DD-r2SCANH predicts that Pb substituting for In in YTl2InBr6 in R3 (1 in 4) has a theoretical energy gap between occupied and unoccupied states of 2.585 eV, a net magnetic moment of the simulation cell (spin only) of 1 μB and a maximum site-projected spin moment of 0.370 μB.

r2SCAN predicts that the point defect Sn_As (site 2 of 3) in In6PAs5 in R3 (substitution level 1/20) has a theoretical energy gap between occupied and unoccupied states of 0.000 eV.

LDA predicts that the point defect Se_N (next to 1 Ga and 3 In) in InGaN2 in R3m (substitution level 1/14) has a theoretical energy gap between occupied and unoccupied states of 0.000 eV.

LC-ωPBE gives BaCuCoF6 in C2 a theoretical energy gap between occupied and unoccupied states of 8.827 eV and a maximum site-projected spin moment of 2.702 μB.

HSE06 predicts that the point defect Fe_Mg^0 in MgFeAlO4 in Imma (supercell size: 28 atoms) has a theoretical energy gap between occupied and unoccupied states of 1.177 eV, a net magnetic moment of the simulation cell (spin only) of 4 μB and a maximum site-projected spin moment of 4.151 μB.

HSE06 gives the point defect Si_P (3-fold site) in Ca3Cu2Zn2P4 in P-3m1 (substitution level 1/12) a theoretical energy gap between occupied and unoccupied states of 0.000 eV.

PBEsol gives the point defect V_P^0 (site 1 of 3) in In2PSb in P3m1 (supercell size: 36 atoms) a theoretical energy gap between occupied and unoccupied states of 0.000 eV.

HSE06 gives a neutral Ga vacancy (4-fold site) in Cs2Ga3 in Fmmm (30-atom cell) a theoretical energy gap between occupied and unoccupied states of 0.000 eV.

GAM gives stannite CZGSe a theoretical energy gap between occupied and unoccupied states of 0.000 eV.

r2SCAN gives the point defect Sn_Bi in Ca2AlBiO6 in P2_1/c (substitution level 1/4) a theoretical energy gap between occupied and unoccupied states of 0.000 eV.

vdW-DF3-opt2 predicts that the point defect Sn_Al (site 3 of 3) in In3Al3P5Sb in Pm (substitution level 1/6) has a theoretical energy gap between occupied and unoccupied states of 0.000 eV.